First-principles data

Formula, Symmetry, Case, Functional, Remark, Result, lab value
Ca1 Hf1 O3, R-3, -, HSE06, -, lattice parameter a 5.543 Å; c 15.27 Å; ρ_calc 6.536 g/cm^3; average distance from each atom to its closest neighbor 2.098 Å; min. internuclear distance 2.044 Å, -
Ba3Sc2S6, I4/mmm, -, r2SCAN, without LO-TO splitting, highest phonon wavenumber at q = 0 (without LO–TO splitting) 411 cm⁻¹, -
Ag2 Al1 F5, Cmcm, -, r²SCAN + SOC, -, hole-band spin splitting 0.00 meV; spin-splitting coefficient αVB 0.00 eV Å; conduction-electron spin splitting 0.00 meV; conduction-band spin-splitting coefficient α 0.00 eV Å, -
mullite-type Bi2Fe4O9, -, -, r²SCAN+U, -, "√⟨u_a²⟩ of O at 298 K 0.102 Å; root mean square displacement (RMSD) of O along the crystallographic b axis at 298 K 0.096 Å; u_rms,∥c(O, 298 K) 0.105 Å", -
Ca15 Po1 S14, P6_3/mmc, neutral S-site vacancy (V_S), r2SCAN, -, ΔM_tot per vacancy 0.00 μ_B, -
Cd2 Mg1 S3, P6_3mc, -, r²SCAN+rVV10, -, atomic volume 24.2 Å3/atom, -
keatite SiO2, -, -, r2SCAN, -, energy above hull (E_hull) 11 meV atom⁻¹; cohesive energy of the solid 6.46 eV atom⁻¹; ρ_calc 2.44 g/cm^3, SiO2 (hexagonal quartz-like): density 2.65 g/cm³; SiO2 (phase not stated): cohesive energy 1864.9 kJ/mol (enthalpy of atomisation at 298 K)
CsNb3O6, R-3c, -, r²SCAN+rVV10, -, heat of formation -2.62 eV atom⁻¹, -
K2AgSnF8, P-1, -, r2SCAN, -, conduction-band effective mass at 7° from the c axis 44 mₑ, -
Mo2 S8 Ta1 V1, Pmm2, "+3% shear, axes [010] and [100]", r²SCAN+D3(BJ), -, average distance from each atom to its closest neighbor 2.388 Å; shortest center-to-vertex distance in the V coordination polyhedron 2.348 Å; d_max from V to its first coordination shell 2.374 Å, -
rock salt NiO, -, -, r²SCAN+U, -, electron band mass 1.20 mₑ, -
Ba2(C2HO4)2(C2O4)·2H2O, P2_1/c, -, r²SCAN+rVV10, -, energy above hull (E_hull) 54 meV atom⁻¹; cohesive energy of the solid 5.29 eV atom⁻¹; ρ_calc 2.90 g/cm^3, -